First-principles data

When tetragonal Al₂Mn₂WCrMo₂ (space group P4̄m2, no. 115) is calculated with SevenNet-0 (machine-learned potential), the unit cell volume is 111.6 Å³, the number of atoms in the cell is 8 and the volume per atom is 13.95 Å³.
We ran EAM (force field) on orthorhombic PtZr₅ (space group Cmmm, no. 65) (remark: doubtful: it relaxed to a cell whose proportions differ from the given one's by over 8%) and found that its unit cell volume is 265.2 Å³, its number of formula units Z is 2 and its volume per atom is 22.10 Å³.
When orthorhombic silicon dioxide (space group C222₁, no. 20) is calculated with rigid-ion Morse (force field), the cell volume V is 364.9 Å³ and the number of formula units Z is 8.
When tetragonal NiTc₃ (space group I4/mmm, no. 139) is calculated with r2SCAN meta-GGA, the cell volume (8 atoms) is 106.4 Å³ and the volume per atom is 13.30 Å³.